Task: estimate the r2SCAN+rVV10 result for a neutral Cu-site vacancy in CuSbAs2 in I-42d (Cu-rich).
Answer: formation energy of the unrelaxed defect 0.85 eV and total magnetic moment change ΔM 0.0 μ_B

Q: What does r²SCAN give for a neutral F-site vacancy in YBiO2F2 in P-4m2 (F-rich)?
A: The formation energy of the unrelaxed defect is 5.83 eV and the total magnetic moment change ΔM is 1 μ_B.

Task: estimate the r²SCAN result for a neutral In-site vacancy in ε-Au3In (In-rich) (remark: ends as Au on In's site beside a vacancy of Au).
Answer: formation energy of the unrelaxed defect 1.37 eV

Task: estimate the r²SCAN result for a neutral N-site vacancy in TiTaN2 in P4/mmm (site 1b at 0 0 0.5, N-rich) (remark: Another defect let the crystal relax to a form that is 3 meV per atom lower, so the crystal may be unstable, though in a metal so small a gain may come from the sampling of k-points).
Answer: formation energy of the unrelaxed defect 2.00 eV and total magnetic moment change ΔM 0.0 μ_B